Computed values

Sr₂NbVO₆ (I4/m) / r2SCAN+U / net spin moment: 0.00 Bohr magnetons per atom